DFT results

GaAlAsP in R3m was studied in r2SCAN with the gap of HSE06, with independent particles, where its highest principal refractive index at 1550 nm equals 2.97.